Simulation summary

La2CrRh3As4 in P-4m2 by DFT (r2SCAN) => energy above the convex hull 24 meV per atom, atomisation energy per atom 4.92 eV atom⁻¹, DOS at E_F 0.44 per eV per atom, bare Sommerfeld coefficient 10.4 mJ/(mol K²), density 8.23 g/cc
Nb4Sn2CN in P-3m1 by DFT (r2SCAN) => energy above the convex hull 76 meV per atom, atomisation energy per atom 6.14 eV atom⁻¹, DOS at E_F 0.42 per eV per atom, bare Sommerfeld coefficient 7.92 mJ/(mol K²), density 8.35 g/cc, formation energy with SOC -0.562 eV atom⁻¹
V3Rh2Pt3 in Immm by DFT (r2SCAN) => energy above the convex hull 34 meV per atom, atomisation energy per atom 5.79 eV atom⁻¹, DOS at E_F 0.65 per eV per atom, bare Sommerfeld coefficient 12.16 mJ/(mol K²), density 13.82 g/cc, formation energy with SOC -0.539 eV atom⁻¹
La6Ir2PtAu3 in C2/m by DFT (r2SCAN) => energy above the convex hull 29 meV per atom, atomisation energy per atom 5.41 eV atom⁻¹, DOS at E_F 0.56 per eV per atom, bare Sommerfeld coefficient 16.0 mJ/(mol K²), density 9.84 g/cc, formation energy with SOC -0.902 eV atom⁻¹
YMgPt4 in F-43m by DFT (r2SCAN) => energy above the convex hull 39 meV per atom, atomisation energy per atom 5.73 eV atom⁻¹, DOS at E_F 0.36 per eV per atom, bare Sommerfeld coefficient 5.10 mJ/(mol K²), density 13.83 g/cc, formation energy with SOC -0.953 eV atom⁻¹
V3Cu in Cmmm by DFT (r2SCAN) => energy above the convex hull 8 meV per atom, atomisation energy per atom 4.47 eV atom⁻¹, DOS at E_F 0.86 per eV per atom, bare Sommerfeld coefficient 8.08 mJ/(mol K²), density 7.04 g/cc
Ca2Rh12Si7 in P-6 by DFT (r2SCAN) => energy above the convex hull 0.0 meV per atom, atomisation energy per atom 5.79 eV atom⁻¹, DOS at E_F 0.46 per eV per atom, bare Sommerfeld coefficient 22.9 mJ/(mol K²), density 8.14 g/cc
Sr5InGe2 in I4/mcm by DFT (r2SCAN) => energy above the convex hull 18 meV per atom, atomisation energy per atom 3.00 eV atom⁻¹, DOS at E_F 0.29 per eV per atom, bare Sommerfeld coefficient 5.52 mJ/(mol K²), density 4.10 g/cc